Calculated properties

We ran vdW-DF-cx on C15 HfV2 (space group Fd-3m) and found that its speed of sound for longitudinal waves is 4.03 km s⁻¹, its speed of sound (shear) is 0.603 km s⁻¹ and its θD is 81.3 K. As measured, HfV2 (Fd-3m) has a Debye temperature of 190 K (calorimetric, low-temperature specific heat).